Computed values

Hf2PtSe3Te3 (#8), nanosheet, 2-layer stack | r²SCAN+D3(BJ) | energy of cleavage: 0.37 J m-2
InGaSSe2 (#160), nanosheet, 1-layer-thick film | vdW-DF2 | energy of cleavage: 0.25 J m-2